Q: What does r²SCAN+DMFT at 600 K with no U on the anions give for ScTi2N2 in Immm?
A: The weight of the conductivity under 0.5 eV by DMFT, as a share of the bands' is 93 %, the daylight transmittance of a 10 nm film by DMFT is 32 %, the solar absorptance of a metal's flat surface by DMFT is 49 %, the absorption coefficient at 633 nm by DMFT is 47.8 per μm, the reflectance at 633 nm by DMFT is 44 % and the paramagnet's gap in DMFT's optics is 0.0 eV.